Calculated properties

HSE06 predicts that the Ga 2p3/2 core level of GaAl3N4 in Pmn21 has a binding energy below the valence band edge of 1112.06 eV. r2SCAN predicts that Ga2Zn4Sr in Cmmm has a CIE 1976 lightness of 83, a color coordinate a* of -3, a CIELAB b* of -4 and a chroma C* of 5. PET-OMAD-S+D3(BJ) (machine-learned potential) gives a nanosheet of InSb3S6 in P21/m (1 monolayer) a cleaving energy of 0.91 J m⁻². GW (G0W0@r²SCAN) predicts that inverse spinel magnesium orthostannate in Imma has a theoretical E_gap of 5.49 eV.